First-principles data

r²SCAN+rVV10 run on Cs3NbBr7 (Cm) finished: effective density of valence states at 300 K = 6.5e+20 per cm³, distance to the next valence band of its spin = 1.36 eV, distance to the valence top of the other spin = 1.45 eV
r2SCAN run on Na3Cr2NpSe6 (C2/m) finished: effective density of valence states at 300 K = 1.2e+20 per cm³, distance to the next valence band of its spin = 0.30 eV, distance to the valence top of the other spin = 1.09 eV